Calculated properties

We ran DFT-PBEsol on orthorhombic scandium aluminum nitride (ScAlN2) in Pmmn (+3% [100] uniaxial strain, lateral dimensions fixed) and found that its ΔE vs. the undeformed cell is 13.07 meV atom⁻¹ and its uniaxial normal stress (compression negative) is 14.11 GPa.
When hexagonal Hf4AgN2S in P-6m2 is calculated with r²SCAN+SOC, the ΔE_f is -1.30 eV/atom.
When the neutral Pt self-interstitial (Pt_i) in tetragonal intermetallic Mg12PtIn3 in P4/mmm (calculated in a cell of 32 atoms) is calculated with vdW-DF2, the DOS within ~0.4 eV of E_F is 0.399 states/eV per atom.
We ran GW (G0W0 from PBEsol) on tetragonal aluminum oxide (AlO) in I4/mmm and found that its calculated energy gap is 4.15 eV.
When Hf on In's site next to W on In's site in bixbyite In2O3 in Ia-3 is calculated with DFT-r2SCAN (remark: Hf_In–W_In(+4) may not be converged), the binding energy of the complex (isolated defects minus complex) for (Hf_In–W_In)^•••• from Hf_In^• + W_In^••• is -0.93 eV.
When V2AlC MAX phase in P63/mmc (-1.5% biaxial strain in the (10-10) plane, other dimensions held) is calculated with vdW-DF-cx, the DOS within ~0.2 eV of E_F is 0.539 states/eV per atom, the ΔE vs. the undeformed cell is 7.941 meV atom⁻¹ and the average of the two in-plane principal stresses (tension taken as positive) is -7.208 GPa.
We ran DFT-r2SCAN on NiMn2Te4 in Fd-3m and found that its hyperbolic bandwidth is 0.00 eV, its metric chroma (C*) is 2, its lightness index L* is 70, its a* (CIE 1976 L*a*b*) is -2, its CIE b* is 1 and its minimum plasma frequency over polarization directions is 3.08 eV.
We ran HSE06, with r²SCAN's spin-orbit correction on tetragonal BaC4O4 in I4/mcm and found that its calculated photodiode band gap is 4.15 eV.
We ran DFT-r2SCAN on Sr3Ti2SnO9 in P-3m1 (-1.2% uniaxial strain along [11-20]) (remark: without LO-TO splitting) and found that its highest phonon wavenumber at q = 0 (without LO–TO splitting) is 844 cm⁻¹.
When Se vacancy in Mg2CdSe3 in Cc (site 4a at 0.37 0.09 0.12, in the growth that favours it most) is calculated with r²SCAN+rVV10 with HSE06 band edges, the energy of formation for net charge +2 with the electron chemical potential at the VBM is -0.77 eV, the energy of formation for net charge +1 with the electron chemical potential at the VBM is 0.99 eV, the energy of formation for net charge 0 with the electron chemical potential at the VBM is 2.02 eV, the energy of formation for net charge -1 with the electron chemical potential at the VBM is 5.01 eV and the energy of formation for net charge -2 with the electron chemical potential at the VBM is 8.23 eV.
When tetragonal intermetallic VRh4Zn2Sn in P4/mmm is calculated with DFT-r2SCAN, the total magnetic moment per atom is 0.00 μB/atom.
We ran DFT-r2SCAN on SrZrN2 in R-3m and found that its a-axis lattice thermal conductivity at 300 K (r2SCAN, phonon BTE) is 4.86 W/(m·K), its lattice contribution to the thermal conductivity along b at 300 K (Boltzmann transport, r2SCAN meta-GGA) is 4.86 W/(m·K), its lattice thermal conductivity along [001] at 300 K obtained by solving the BTE with r2SCAN force constants is 3.63 W/(m·K), its MFP below which phonons contribute 50% of κ_lat at 300 K (r²SCAN, BTE) is 5.1 nm, its lattice contribution to the thermal conductivity at 300 K (directional average, single isotope per element, r2SCAN + BTE) is 4.47 W/(m·K) and its four-phonon scattering rate of heat-carrying phonons normalized to their total rate at 300 K (Boltzmann equation, r2SCAN functional) is 24.0 %.
When interstitial Si in Ge2SiS4 in P21/c (in the growth that favours it most) is calculated with r²SCAN+rVV10 with HSE06 band edges (remark: further charges may be stable), the energy of formation for net charge +2 with the electron chemical potential at the VBM is -0.45 eV, the energy of formation for net charge +1 with the electron chemical potential at the VBM is 1.26 eV, the energy of formation for net charge 0 with the electron chemical potential at the VBM is 2.53 eV, the energy of formation for net charge -1 with the electron chemical potential at the VBM is 4.49 eV and the energy of formation for net charge -2 with the electron chemical potential at the VBM is 6.16 eV.
We ran r²SCAN+U+rVV10 on monoclinic CuIBr in P21/c and found that its imaginary part of the interband dielectric function at 3 eV is 0.76 and its imaginary part of the interband dielectric function at 5 eV is 1.3.
When tetragonal intermetallic Mn2Ni9Ga in P4/mmm is calculated with DFT-r2SCAN, the width of the hyperbolic frequency range is 0.00 eV and the average interband contribution to Im(ε) in the 800–2500 nm range is 35.
When MgBeSn2As4 in I-4 is calculated with r²SCAN+rVV10, the c_V(298 K) is 0.316 kJ/(kg K).